First-principles data

According to r²SCAN with spin–orbit coupling, positive charge carriers (holes) in Zr2TeS3 (C2/m) (remark: The undoped crystal's own electrons and holes change the coefficient by 10 μV/K or more up to 10¹⁹ per cm³ at 300 K, up to 10²⁰ at 600 K and up to 10²⁰ at 900 K, and the second set's often at heavier doping and lower temperature too. Those values hang on the gap, and on giving electrons and holes the same relaxation time. r2SCAN usually makes a gap too narrow. HSE06 gives these bands a gap of 0.39 eV) has a Seebeck coefficient at 300 K and a carrier concentration of 1e+18 cm⁻³ of 152 μV K⁻¹, a Seebeck coefficient at 300 K and a carrier concentration of 1e+19 cm⁻³ of 210 μV K⁻¹ and a Seebeck coefficient at 300 K and a carrier concentration of 1e+20 cm⁻³ of 83 μV K⁻¹.